Computed values

Task: estimate the r2SCAN result for lanthanum palladium antimonide (LaPdSb) (F-43m) (temperature: 300).
Answer: lattice thermal conductivity along the most conductive direction at 300 K (BTE, r2SCAN) 1.68 W/mK, Tr(κL)/3 of the isotopically pure material at 300 K (BTE, r2SCAN functional) 1.69 W/mK, 4ph scattering rate Γ_4ph normalised by the total rate for heat-carrying modes at 300 K (BTE with r2SCAN force constants) 15 % and phonon mean free path at 50% cumulative lattice thermal conductivity at 300 K (BTE, r2SCAN) 9.3 nm

Q: What does r²SCAN+rVV10 give for strontium aluminum arsenide (SrAl2As2) (P63/mmc) (temperature: 300, grain: 50)?
A: The lattice thermal conductivity along the most conductive direction at 300 K (BTE, r2SCAN) is 12.41 W/mK, the Tr(κL)/3 of the isotopically pure material at 300 K (BTE, r2SCAN functional) is 10.96 W/mK, the 4ph scattering rate Γ_4ph normalised by the total rate for heat-carrying modes at 300 K (BTE with r2SCAN force constants) is 7 %, the phonon mean free path at 50% cumulative lattice thermal conductivity at 300 K (BTE, r2SCAN) is 46.0 nm and the κ_lat of a polycrystal with 50 nm grains normalised to the single-crystal value (vdW-corrected r2SCAN, T = 300 K) is 49 %.

Q: What does r2SCAN give for Cs2CaSnO4 (Pnma) (temperature: 300)?
A: The lattice thermal conductivity along the most conductive direction at 300 K (BTE, r2SCAN) is 0.92 W/mK, the Tr(κL)/3 of the isotopically pure material at 300 K (BTE, r2SCAN functional) is 0.85 W/mK, the 4ph scattering rate Γ_4ph normalised by the total rate for heat-carrying modes at 300 K (BTE with r2SCAN force constants) is 17 % and the phonon mean free path at 50% cumulative lattice thermal conductivity at 300 K (BTE, r2SCAN) is 4.3 nm.

Q: What does r2SCAN give for potassium magnesium antimonide (KMgSb) (P4/nmm) (temperature: 300, grain: 50)?
A: The lattice thermal conductivity along the most conductive direction at 300 K (BTE, r2SCAN) is 4.90 W/mK, the Tr(κL)/3 of the isotopically pure material at 300 K (BTE, r2SCAN functional) is 3.86 W/mK, the 4ph scattering rate Γ_4ph normalised by the total rate for heat-carrying modes at 300 K (BTE with r2SCAN force constants) is 11 %, the phonon mean free path at 50% cumulative lattice thermal conductivity at 300 K (BTE, r2SCAN) is 29.0 nm and the proportion of κ_lat remaining with grain-boundary scattering in 50 nm grains at 300 K (r²SCAN meta-GGA) is 60 %.

Q: What does r2SCAN give for calcium scandium sulfide (CaSc2S4) (Pnma) (temperature: 300)?
A: The lattice thermal conductivity along the most conductive direction at 300 K (BTE, r2SCAN) is 5.37 W/mK, the Tr(κL)/3 of the isotopically pure material at 300 K (BTE, r2SCAN functional) is 3.35 W/mK, the 4ph scattering rate Γ_4ph normalised by the total rate for heat-carrying modes at 300 K (BTE with r2SCAN force constants) is 13 % and the phonon mean free path at 50% cumulative lattice thermal conductivity at 300 K (BTE, r2SCAN) is 12.6 nm.

Q: What does r2SCAN give for sulvanite-type Cu3TaS4 (P-43m) (temperature: 300)?
A: The lattice thermal conductivity along the most conductive direction at 300 K (BTE, r2SCAN) is 5.05 W/mK, the Tr(κL)/3 of the isotopically pure material at 300 K (BTE, r2SCAN functional) is 5.09 W/mK, the 4ph scattering rate Γ_4ph normalised by the total rate for heat-carrying modes at 300 K (BTE with r2SCAN force constants) is 11 % and the phonon mean free path at 50% cumulative lattice thermal conductivity at 300 K (BTE, r2SCAN) is 76.2 nm.

Task: estimate the r2SCAN result for Li2LuON (P3m1) (temperature: 300).
Answer: lattice thermal conductivity along the most conductive direction at 300 K (BTE, r2SCAN) 10.25 W/mK, Tr(κL)/3 of the isotopically pure material at 300 K (BTE, r2SCAN functional) 8.76 W/mK, 4ph scattering rate Γ_4ph normalised by the total rate for heat-carrying modes at 300 K (BTE with r2SCAN force constants) 6 % and phonon mean free path at 50% cumulative lattice thermal conductivity at 300 K (BTE, r2SCAN) 43.9 nm

Q: What does r2SCAN give for natrotantite (Na2Ta4O11) (temperature: 300)?
A: The lattice thermal conductivity along the most conductive direction at 300 K (BTE, r2SCAN) is 2.58 W/mK, the Tr(κL)/3 of the isotopically pure material at 300 K (BTE, r2SCAN functional) is 1.90 W/mK, the 4ph scattering rate Γ_4ph normalised by the total rate for heat-carrying modes at 300 K (BTE with r2SCAN force constants) is 27 % and the phonon mean free path at 50% cumulative lattice thermal conductivity at 300 K (BTE, r2SCAN) is 6.4 nm.